When the cadmium mercury zinc sulfide CdHgZnS3 (P3m1) is calculated with PBE, the unit-cell volume is 146.0 Å³, the number of atoms in the cell is 6 and the volume per atom is 24.33 Å³.
When AgCmS2 (P21/c) is calculated with r2SCAN, the unit-cell volume (16 atoms) is 341.4 Å³.
When Hg4MgSe4Te (Imm2) is calculated with PBEsol, the unit-cell volume is 590.4 Å³, the number of formula units Z is 2 and the volume per atom is 29.52 Å³.
We ran r2SCAN+rVV10 on the zinc indium telluride ZnIn2Te4 (R3m) and found that its unit-cell volume (hexagonal axes, Z = 3) is 677.0 Å³ and its volume per atom is 32.24 Å³.
When Ti3C2O2 (R-3m) is calculated with r2SCAN, the unit-cell volume (hexagonal axes, 21 atoms) is 232.7 Å³.
We ran r2SCAN+rVV10 on BaNbO2N (P4mm) and found that its unit-cell volume (5 atoms) is 71.95 Å³.
We ran MACE-MPA-0 (machine-learned potential) on Na (Im-3m) and found that its unit-cell volume (2 atoms) is 73.23 Å³.
When the cobalt nickel aluminum silicide Co3NiAlSi3 (P21) is calculated with r2SCAN, the unit-cell volume (16 atoms) is 173.9 Å³.
We ran r2SCAN on NaBeP (P63/mmc) and found that its unit-cell volume is 102.3 Å³ and its number of atoms in the cell is 6.
When BaGaN (P4/nmm) is calculated with MACE-MPA-0 (machine-learned potential), the unit-cell volume (Z = 2) is 136.3 Å³.
We ran PET-OMat-S (machine-learned potential) on IrRuCu2Al4 intermetallic (Cmm2) and found that its unit-cell volume (16 atoms) is 216.8 Å³.
When the zirconium boride Zr3B4 (Immm) is calculated with r2SCAN, the unit-cell volume is 169.9 Å³ and the number of atoms in the cell is 14.